Computed values

Hartree-Fock predicts that LiFeHf$_2$O$_6$ (R3) has a unit cell volume (hexagonal axes, Z = 3) of 351.6 Å³. GFN1-xTB (tight binding) predicts that GeSi3 (R3m) has a unit cell volume (hexagonal axes) of 270.4 Å³ and a number of atoms in the cell of 12. r2SCAN meta-GGA gives CoPdZn2 (P4/mmm) a unit cell volume (Z = 1) of 52.84 Å³. r2SCAN meta-GGA gives Na$_2$Cu$_2$ZnSe$_3$ (P6$_3$mc) a unit cell volume of 326.1 Å³ and a number of atoms in the cell of 16. DFT (PBEsol) predicts that NbRh$_3$Ga$_2$ (P4/mmm) has a unit cell volume (6 atoms) of 84.17 Å³. r2SCAN meta-GGA gives quadruple perovskite YCu$_3$Fe$_4$O$_{12}$ (Im$\bar{3}$) a unit cell volume of 386.0 Å³ and a number of formula units Z of 2. HSE06 hybrid DFT predicts that Al5NPAs3 (Cm) has a unit cell volume (Z = 2) of 384.6 Å³. GFN1-xTB (tight binding) gives SnSi$_4$C$_3$Ge$_2$ (P3m1) a unit cell volume (Z = 1) of 154.9 Å³ and a volume per atom of 15.49 Å³. DFT-LDA gives Ta$_2$Nb$_4$C$_3$ (Cm) a unit cell volume (Z = 2) of 243.2 Å³ and a volume per atom of 13.51 Å³. PET-OMat-S (machine-learned potential) predicts that Ca$_8$InN$_4$ (R$\bar{3}$m) has a unit cell volume (hexagonal axes) of 1045 Å³, a number of formula units Z of 3 and a volume per atom of 26.80 Å³. r2SCAN+U predicts that Fe$_3$Cr$_7$O$_{16}$ (P1) has a unit cell volume of 258.7 Å³ and a number of formula units Z of 1. r2SCAN+D3(BJ) gives Cu$_5$Zn$_4$Sn (P4/mmm) a unit cell volume of 132.4 Å³ and a number of formula units Z of 1.